As1 Br6 Li2 Tl1 (R-3, #148) by MACE-MPA-0 (machine-learned potential) → Hill shear modulus 7.53 GPa, polycrystalline Young's modulus (Hill) 19.28 GPa, single-crystal elastic constant C11 32.14 GPa, single-crystal elastic constant C12 9.82 GPa, single-crystal elastic constant C13 7.31 GPa, single-crystal elastic constant C33 21.73 GPa
Cs5AgO2Te (P4/mmm) by GAM → Hill shear modulus 5.98 GPa, polycrystalline Young's modulus (Hill) 15.87 GPa, single-crystal elastic constant C11 26.04 GPa, single-crystal elastic constant C12 7.84 GPa, single-crystal elastic constant C13 11.76 GPa
Co9CuSn2 (P-3m1) by MACE-MPA-0 (machine-learned potential) → Hill shear modulus 31.11 GPa, polycrystalline Young's modulus (Hill) 88.27 GPa, single-crystal elastic constant C11 278.8 GPa, single-crystal elastic constant C12 142.4 GPa, single-crystal elastic constant C13 126.6 GPa, single-crystal elastic constant C33 283.4 GPa
D022 MoNi3 (I4/mmm) by MACE-MPA-0 (machine-learned potential) → Hill shear modulus 104.5 GPa, polycrystalline Young's modulus (Hill) 275.8 GPa, single-crystal elastic constant C11 340.3 GPa, single-crystal elastic constant C12 212.1 GPa, single-crystal elastic constant C13 200.5 GPa, single-crystal elastic constant C33 382.8 GPa
ordered Mg2Sn0.5Si0.5O4 (I-4, #82) by rigid-ion Morse (force field) → Hill shear modulus 25.66 GPa, polycrystalline Young's modulus (Hill) 70.85 GPa, single-crystal elastic constant C11 109.8 GPa, single-crystal elastic constant C12 80.31 GPa, single-crystal elastic constant C13 103.5 GPa, single-crystal elastic constant C33 146.2 GPa
Ti2V3Cr intermetallic (R-3m, #166) by MACE-MPA-0 (machine-learned potential) (remark: doubtful: it relaxed to a cell whose proportions differ from the given one's by over 8%) → Hill shear modulus 56.75 GPa, polycrystalline Young's modulus (Hill) 151.1 GPa, single-crystal elastic constant C11 211.8 GPa, single-crystal elastic constant C12 100.3 GPa, single-crystal elastic constant C13 120.9 GPa, single-crystal elastic constant C33 247.4 GPa
Ga1 In5 P3 Sb3 (P3m1, #156) by MACE-MPA-0 (machine-learned potential) → Hill shear modulus 18.75 GPa, polycrystalline Young's modulus (Hill) 49.86 GPa, single-crystal elastic constant C11 77.57 GPa, single-crystal elastic constant C12 34.46 GPa, single-crystal elastic constant C13 31.65 GPa, single-crystal elastic constant C33 88.95 GPa
magnesium scandium oxide (Mg2Sc2O5) (P63/mmc, #194) by r²SCAN → Hill shear modulus 60.53 GPa, polycrystalline Young's modulus (Hill) 160.2 GPa, single-crystal elastic constant C11 253.8 GPa, single-crystal elastic constant C12 152.9 GPa, single-crystal elastic constant C13 77.41 GPa
ReCu4In (F-43m) by PBEsol → Hill shear modulus 57.32 GPa, polycrystalline Young's modulus (Hill) 155.7 GPa, single-crystal elastic constant C11 241.1 GPa, single-crystal elastic constant C12 153.7 GPa, single-crystal elastic constant C44 68.72 GPa, polycrystalline Poisson's ratio ν (Hill average) 0.358
Ba1 Cd1 O1 Se1 (P63mc, #186) by SevenNet-0 (machine-learned potential) → Hill shear modulus 17.52 GPa, polycrystalline Young's modulus (Hill) 46.86 GPa, single-crystal elastic constant C11 76.84 GPa, single-crystal elastic constant C12 39.95 GPa, single-crystal elastic constant C13 35.55 GPa, single-crystal elastic constant C33 60.51 GPa
MoRu6Co intermetallic (Cmm2, #35) by MACE-MPA-0 (machine-learned potential) → Hill shear modulus 165.2 GPa, polycrystalline Young's modulus (Hill) 421.9 GPa, polycrystalline Poisson's ratio ν (Hill average) 0.277, v_L (polycrystal) 6.836 km/s, transverse wave speed c_T in a polycrystalline solid 3.798 km/s, θ_D from elastic constants 525.1 K
CoNiPtCu4 intermetallic (C2/c, #15) by MACE-MPA-0 (machine-learned potential) → Hill shear modulus 58.27 GPa, polycrystalline Young's modulus (Hill) 155.8 GPa, highest Γ-point phonon frequency of the simulation cell 237.7 cm-1, formation energy referenced to the Immm phases of CoPt2Cu4 and CoNi2Cu4 -4.528 meV atom⁻¹, polycrystalline Poisson's ratio ν (Hill average) 0.337, v_L (polycrystal) 4.655 km/s
magnesium beryllium zinc oxide (MgBeZn2O4) (I-42m, #121) by MACE-MPA-0 (machine-learned potential) → Hill shear modulus 55.14 GPa, polycrystalline Young's modulus (Hill) 145.0 GPa, single-crystal elastic constant C11 177.7 GPa, single-crystal elastic constant C12 107.0 GPa, single-crystal elastic constant C13 111.7 GPa, single-crystal elastic constant C33 158.1 GPa
B1 Ga3 P4 (Amm2, #38) by PET-MAD-S 1.6 (machine-learned potential) → Hill shear modulus 64.45 GPa, polycrystalline Young's modulus (Hill) 157.2 GPa, polycrystalline Poisson's ratio ν (Hill average) 0.219, Vickers hardness H_V from an empirical formula 9.731 GPa, v_L (polycrystal) 6.704 km/s, transverse wave speed c_T in a polycrystalline solid 4.020 km/s
Ti3MoAl4 intermetallic (C2/m, #12) by PET-OMAD-S (machine-learned potential) → Hill shear modulus 60.75 GPa, polycrystalline Young's modulus (Hill) 157.3 GPa, polycrystalline Poisson's ratio ν (Hill average) 0.294, v_L (polycrystal) 6.673 km/s, transverse wave speed c_T in a polycrystalline solid 3.602 km/s, θ_D from elastic constants 481.1 K
Cd1 Pb3 S3 Se1 (R3m, #160) by PET-OMAD-S (machine-learned potential) → Hill shear modulus 24.29 GPa, polycrystalline Young's modulus (Hill) 63.83 GPa, single-crystal elastic constant C11 81.63 GPa, single-crystal elastic constant C12 43.32 GPa, single-crystal elastic constant C13 44.70 GPa, single-crystal elastic constant C33 86.76 GPa